DFT results

compound  space group  system  functional  remark  result
KNa2P3O9  P-1  Tb on Na's site, site 2i at 0.23 0.93 0.83  DFT-HSE06  further charges may be stable; 4f levels left out  transition level above valence band (+2/+1) 5.24 eV; transition level below conduction band (+2/+1) 1.92 eV
monoclinic PbCuPdF₆  #5  -  r2SCAN+U  -  electrons per atom (filled shells, Pd 4d) 8.4; band centre from the valence band top (filled shells, Pd 4d) -1.34 eV; electrons per atom (filled shells, F 2p) 5.6; band centre from the valence band top (filled shells, F 2p) -4.34 eV
chalcopyrite lithium indium ditelluride  -  at 300 K  r2SCAN+rVV10  -  lattice thermal conductivity (a) 4.0 W/(m K); lattice thermal conductivity (b) 4.0 W/(m K); lattice thermal conductivity (c) 5.3 W/(m K)
rhombohedral V₆Zn₇  #166  -  DFT-r2SCAN  -  largest spin moment within a sphere 2.16 μB
tetragonal Ta₂Ru₅B₂As  #127  -  DFT-r2SCAN  -  permittivity at 633 nm (ε1) 20; permittivity at 633 nm (ε2) 25
MgLa2FeSe6  R-3  -  DFT-HSE06  doubtful  volume 23.3 Å³/atom
monoclinic Mo₄PtNi  #10  -  DFT-r2SCAN  -  mean distance from the Mo site to its 12 nearest neighbours 2.775 Å
tetragonal TiAl₃ (101)/bct In (110) stack  -  -  r2SCAN+rVV10  -  work of separation 2.21 J/m²; shortest distance across 2.75 Å
tetragonal PbSiP₂  #122  -  DFT-PBEsol  -  volume 21.8 Å³/atom
alpha-Si3N4  P31c  As on N's site, site 6c at 0.0 0.69 0.04  r2SCAN with HSE06 band edges  further charges may be stable  unpaired electrons (charge +4) 0.00; unpaired electrons (charge +2) 0.00; unpaired electrons (charge +1) 1; unpaired electrons (charge 0) 0.00; unpaired electrons (charge -2) 0.00; unpaired electrons (charge -3) 1
hexagonal HoRhIn  #189  -  DFT-r2SCAN  -  electrons per atom (filled shells, Ho 5d) 2.0; band centre from the Fermi level (filled shells, Ho 5d) -2.41 eV; electrons per atom (filled shells, Rh 4d) 8.5; band centre from the Fermi level (filled shells, Rh 4d) -2.27 eV; electrons per atom (filled shells, In 5s) 1.1; band centre from the Fermi level (filled shells, In 5s) -6.04 eV
Rb3AuH6  I4/mmm  -  DFT-r2SCAN  -  formation energy -0.19 eV/atom